Calculated properties

Q: What does r2SCAN shifted to the HSE06 gap give for CsS2IO8 (C2/m, No. 12)?
A: The principal refractive index at 589 nm (axis close to the bc-plane normal) is 1.54, the refractive index at 589 nm for light polarized along b is 1.84 and the n(589 nm) at 6° from c is 1.86.

Task: estimate the r2SCAN+rVV10 shifted to the HSE06 gap result for Ca2HgUS6 (R3).
Answer: real part of the refractive index at 589 nm with the electric field perpendicular to c 2.79 and real part of the refractive index for E ∥ c at 589 nm 2.54

Task: estimate the r2SCAN+rVV10 shifted to the HSE06 gap result for Al2TeSeCl2 (Cm).
Answer: n(589 nm) at 14° from c 2.05, 589 nm refractive index along an indicatrix axis inclined at 40° to a 2.15 and refractive index at 589 nm for light polarized along b 2.26

Task: estimate the r2SCAN+U shifted to the HSE06 gap result for Mn2TeO6 (Pbcm).
Answer: refractive index along the a axis at 589 nm 3.27, refractive index at 589 nm for light polarized along b 3.31 and real part of the refractive index for E ∥ c at 589 nm 3.08

Task: estimate the r2SCAN+rVV10 shifted to the HSE06 gap result for Sr3P2S8 (R-3c).
Answer: real part of the refractive index at 589 nm with the electric field perpendicular to c 2.16 and real part of the refractive index for E ∥ c at 589 nm 2.14

Task: estimate the r2SCAN+rVV10 shifted to the HSE06 gap result for C14H12Cl2Te2 (C2/c, No. 15).
Answer: RI (λ = 589 nm, ⊥ ab plane) 1.92, refractive index at 589 nm for light polarized along b 2.11 and refractive index along the a axis at 589 nm 2.14

Q: What does r2SCAN+U shifted to the HSE06 gap give for MgW4O12 (P1)?
A: The n(589 nm) at 12° from c is 1.97, the 589 nm refractive index along an indicatrix axis inclined at 24° to a is 2.13 and the principal refractive index at 589 nm (26° from b) is 2.21.

Q: What does r2SCAN shifted to the HSE06 gap+SOC give for RbBiSnS3 (P21/m)?
A: The 589 nm refractive index along an indicatrix axis inclined at 11° to a is 3.10, the n(589 nm) at 29° from c is 3.23 and the refractive index at 589 nm for light polarized along b is 3.31.

Q: What does r2SCAN shifted to the HSE06 gap+SOC give for Rb2Sc2ZrTe6 (C2/m, No. 12)?
A: The RI (λ = 589 nm, ⊥ ab plane) is 2.94, the refractive index at 589 nm for light polarized along b is 3.47 and the refractive index along the a axis at 589 nm is 3.50.

Task: estimate the r2SCAN shifted to the HSE06 gap result for LiDyZrS4 (Imma).
Answer: refractive index along the a axis at 589 nm 2.85, refractive index at 589 nm for light polarized along b 2.58 and real part of the refractive index for E ∥ c at 589 nm 2.75

Q: What does r2SCAN shifted to the HSE06 gap give for Bi6TiV2O16 (C2, No. 5)?
A: The refractive index at 589 nm for light polarized along b is 2.33, the 589 nm refractive index along an indicatrix axis inclined at 11° to a is 2.37 and the n(589 nm) at 55° from c is 2.41.

Task: estimate the r2SCAN+rVV10 shifted to the HSE06 gap result for C16H6F4N4 (P21/c).
Answer: refractive index at 589 nm for light polarized along b 1.67, n(589 nm) at 42° from c 1.71 and 589 nm refractive index along an indicatrix axis inclined at 43° to a 2.59